Q: What does r²SCAN+rVV10 give for a neutral Mo vacancy defect in hexagonal WMo3S8 in P-6m2, no. 187 (1b lattice site, (x, y, z) = (0, 0, 0.5), Mo-rich chemical potential limit)?
A: The unrelaxed formation energy is 7.54 eV.

Task: estimate the GW (G₀W₀@HSE06) result for orthorhombic Ga3Al2AsSb4 in Imm2, no. 44 (uniaxial [010] strain of -1.5%).
Answer: computed band gap 1.3 eV

Task: estimate the DFT (r2SCAN) result for CaCrAs2 in R-3m.
Answer: plasma frequency 3.23 eV, rms Fermi velocity 4.59 ×10⁵ m/s, resistivity times mean free path 22.4 ×10⁻¹⁶ Ω m², lowest plasma frequency 1.36 eV, highest plasma frequency 3.84 eV and resistivity times mean free path along best axis 15.9 ×10⁻¹⁶ Ω m²

Task: estimate the GW (G₀W₀@r²SCAN) result for monoclinic CuInW2O8 in C2/c, no. 15.
Answer: quasiparticle weight at valence top 0.56 and quasiparticle weight at conduction bottom 0.71

Task: estimate the G₀W₀@PBE result for chalcopyrite CdSnP2 in I-42d (on the r2SCAN+rVV10 structure).
Answer: computed band gap 0.9 eV
Experiment gives it a band gap of 1.17 eV (chalcopyrite, direct, lowest interband transition A).

Q: What does DFT (r2SCAN) give for monoclinic Sc4Ni3C5 in C2/m, no. 12?
A: The formation energy is -0.4 eV/atom.

Task: estimate the r²SCAN+rVV10 with HSE06 band edges result for the trigonal Tm2O2S(0001)/hexagonal MoSe2(0001) heterojunction (remark: 4f levels left out).
Answer: valence offset (film less substrate) -0.366 eV and conduction offset (film less substrate) 2.36 eV

Task: estimate the DFT (r2SCAN) result for orthorhombic FeNi2Pt in Cmcm, no. 63.
Answer: largest atomic moment 3.31 μB, magnetisation 1.25 T, size of the spin polarisation at Fermi level 54 % and lead of parallel spins over the best other order 78 meV per magnetic atom